Within r²SCAN, tetragonal TaBeB in I-4m2, no. 119 is found to have a cell volume V (12 atoms) of 118.7 Å³.

Within r2SCAN+U, NiAs-type manganese monoxide in P63/mmc, no. 194 is found to have a unit cell volume (Z = 2) of 44.08 Å³.

rhombohedral HfZrTiN2 in R3m, no. 160 was studied in r²SCAN, where its unit-cell volume (hexagonal axes, Z = 3) equals 198.2 Å³ and its volume per atom equals 13.22 Å³.

orthorhombic GdNi in Cmcm, no. 63 was studied in PBEsol, where its cell volume V (Z = 4) equals 155.6 Å³.